Simulation summary

* Mn3AsPo2 (space group No. 139): r²SCAN+rVV10 cell volume per atom 28 Å^3/atom
* BaLa2ZnO5 (space group I4/mcm), at 300 K: r2SCAN meta-GGA third- to second-order force ratio F_3/F_2 in percent at classical thermal displacements 16, four-phonon share of heat-carrying phonon scattering in per cent 10, coherence contribution to lattice thermal conductivity in percent 19
* Co2Zn3(0 0 1) surface (space group No. 139): r²SCAN+rVV10 surface energy per unit area 1.3 J/m^2
* Ba2CeCdSe5 (space group Cmc21): r²SCAN+rVV10 average atomic basin volume of barium from Bader analysis 27.2 Å^3, average atomic basin volume of cerium from Bader analysis 19.8 Å^3, average atomic basin volume of cadmium from Bader analysis 20.8 Å^3, average atomic basin volume of selenium from Bader analysis 34.8 Å^3